Ca2Pd4AgSb3 in P-4m2; DFT (r2SCAN); field gradient Vzz (Ca): 0.52 ×10²¹ V/m²; field gradient's asymmetry (Ca): 0.08; quadrupole coupling size (Ca): 0.513 MHz; highest NQR line (Ca): 0.110 MHz; field gradient Vzz (Ag): 4.94 ×10²¹ V/m²; field gradient's asymmetry (Ag): 0.00
GePdTi in No. 189; DFT (r2SCAN); field gradient Vzz (Ti): 0.80 ×10²¹ V/m²; field gradient's asymmetry (Ti): 0.95; quadrupole coupling size (Ti): 4.78 MHz; highest NQR line (Ti): 0.925 MHz; field gradient Vzz (Pd): -3.19 ×10²¹ V/m²; field gradient's asymmetry (Pd): 0.54
CuPd2S4 in No. 65; DFT (r2SCAN); field gradient Vzz (Cu): -1.91 ×10²¹ V/m²; field gradient's asymmetry (Cu): 0.03; quadrupole coupling size (Cu): 10.2 MHz; highest NQR line (Cu): 5.09 MHz
Au4In3Y in No. 166; DFT (r2SCAN); field gradient Vzz (Y): 1.31 ×10²¹ V/m²; field gradient's asymmetry (Y): 0.00
F6Ge2Sr in No. 15; DFT (r2SCAN); field gradient Vzz (Sr): -4.65 ×10²¹ V/m²; field gradient's asymmetry (Sr): 0.38; quadrupole coupling size (Sr): 34.3 MHz; highest NQR line (Sr): 5.65 MHz; field gradient Vzz (Ge): -18.6 ×10²¹ V/m²; field gradient's asymmetry (Ge): 0.30
Cs3TlMn2I8 in P-3m1; r2SCAN+U+rVV10; field gradient Vzz (Tl): -4.67 ×10²¹ V/m²; field gradient's asymmetry (Tl): 0.00; field gradient Vzz (Mn): -2.92 ×10²¹ V/m²; field gradient's asymmetry (Mn): 0.00; quadrupole coupling size (Mn): 23.3 MHz; highest NQR line (Mn): 7.00 MHz
SrMgRh2Ga2 in P-3m1; DFT (r2SCAN); field gradient Vzz (Sr): -3.14 ×10²¹ V/m²; field gradient's asymmetry (Sr): 0.00; quadrupole coupling size (Sr): 23.1 MHz; highest NQR line (Sr): 3.86 MHz; field gradient Vzz (Mg): 1.65 ×10²¹ V/m²; field gradient's asymmetry (Mg): 0.00
C20H12ClFO2S in No. 2; r2SCAN+rVV10; field gradient Vzz (S): -19.7 ×10²¹ V/m²; field gradient's asymmetry (S): 0.19; quadrupole coupling size (S): 33.0 MHz; highest NQR line (S): 16.6 MHz; field gradient Vzz (Cl): 34.9 ×10²¹ V/m²; field gradient's asymmetry (Cl): 0.09
NbNi12Sb3 in P4/mmm; DFT (r2SCAN); field gradient Vzz (Nb): 2.75 ×10²¹ V/m²; field gradient's asymmetry (Nb): 0.00; quadrupole coupling size (Nb): 21.2 MHz; highest NQR line (Nb): 3.54 MHz
IrMg4Sn in No. 2; DFT (r2SCAN); field gradient Vzz (Sn): 10.0 ×10²¹ V/m²; field gradient's asymmetry (Sn): 0.53
YIrAl11 in C2/m; DFT (r2SCAN); field gradient Vzz (Y): -2.24 ×10²¹ V/m²; field gradient's asymmetry (Y): 0.44
FePO4·2H2O in P21/c; r2SCAN+U; field gradient Vzz (Fe): -1.38 ×10²¹ V/m²; field gradient's asymmetry (Fe): 0.36; field gradient Vzz (P): -0.33 ×10²¹ V/m²; field gradient's asymmetry (P): 0.80
CoGa4Mg in No. 51; DFT (r2SCAN); field gradient Vzz (Mg): -1.54 ×10²¹ V/m²; field gradient's asymmetry (Mg): 0.63; quadrupole coupling size (Mg): 7.42 MHz; highest NQR line (Mg): 2.09 MHz; field gradient Vzz (Co): -0.81 ×10²¹ V/m²; field gradient's asymmetry (Co): 0.19
Au4BiIn2 in No. 15; DFT (r2SCAN); field gradient Vzz (In): 9.20 ×10²¹ V/m²; field gradient's asymmetry (In): 0.90; quadrupole coupling size (In): 172 MHz; highest NQR line (In): 26.6 MHz; field gradient Vzz (Bi): -18.1 ×10²¹ V/m²; field gradient's asymmetry (Bi): 0.85
La4SbSi in No. 15; DFT (r2SCAN); field gradient Vzz (Si): 5.13 ×10²¹ V/m²; field gradient's asymmetry (Si): 0.26; field gradient Vzz (Sb): 6.24 ×10²¹ V/m²; field gradient's asymmetry (Sb): 0.40; quadrupole coupling size (Sb): 82.0 MHz; highest NQR line (Sb): 23.9 MHz
ClCrTb8Te13 in No. 36; r2SCAN+rVV10; field gradient Vzz (Cr): -1.93 ×10²¹ V/m²; field gradient's asymmetry (Cr): 0.22; quadrupole coupling size (Cr): 7.01 MHz; highest NQR line (Cr): 3.53 MHz; field gradient Vzz (Cl): 3.40 ×10²¹ V/m²; field gradient's asymmetry (Cl): 0.93
C20H16Cd2N10O16 in P-1; r2SCAN+rVV10; field gradient Vzz (Cd): -6.60 ×10²¹ V/m²; field gradient's asymmetry (Cd): 0.66
Ag5Ca2Zn12 in No. 166; DFT (r2SCAN); field gradient Vzz (Ca): 0.27 ×10²¹ V/m²; field gradient's asymmetry (Ca): 0.00; quadrupole coupling size (Ca): 0.266 MHz; highest NQR line (Ca): 0.057 MHz
Na3AgGe in Cmcm; DFT (r2SCAN); field gradient Vzz (Ag): -17.9 ×10²¹ V/m²; field gradient's asymmetry (Ag): 0.32; field gradient Vzz (Ge): -1.53 ×10²¹ V/m²; field gradient's asymmetry (Ge): 0.35; quadrupole coupling size (Ge): 7.24 MHz; highest NQR line (Ge): 1.19 MHz
AlMgNi2Y8 in No. 44; DFT (r2SCAN); field gradient Vzz (Mg): -0.18 ×10²¹ V/m²; field gradient's asymmetry (Mg): 0.18; quadrupole coupling size (Mg): 0.883 MHz; highest NQR line (Mg): 0.263 MHz; field gradient Vzz (Al): 0.85 ×10²¹ V/m²; field gradient's asymmetry (Al): 0.04
BiLa4OSn in No. 63; r2SCAN+rVV10; field gradient Vzz (Sn): 3.31 ×10²¹ V/m²; field gradient's asymmetry (Sn): 0.49; field gradient Vzz (Bi): -12.8 ×10²¹ V/m²; field gradient's asymmetry (Bi): 0.27; quadrupole coupling size (Bi): 130 MHz; highest NQR line (Bi): 21.6 MHz
BBr3K in No. 14; r2SCAN+rVV10; field gradient Vzz (K): 0.62 ×10²¹ V/m²; field gradient's asymmetry (K): 0.74; quadrupole coupling size (K): 0.899 MHz; highest NQR line (K): 0.488 MHz; field gradient Vzz (B): -2.34 ×10²¹ V/m²; field gradient's asymmetry (B): 0.02
AsPt6SiSr2 in No. 166; DFT (r2SCAN); field gradient Vzz (Sr): -4.13 ×10²¹ V/m²; field gradient's asymmetry (Sr): 0.00; quadrupole coupling size (Sr): 30.5 MHz; highest NQR line (Sr): 5.08 MHz; field gradient Vzz (Si): -4.49 ×10²¹ V/m²; field gradient's asymmetry (Si): 0.00
FeSiTa in No. 63; DFT (r2SCAN); field gradient Vzz (Si): -2.83 ×10²¹ V/m²; field gradient's asymmetry (Si): 0.57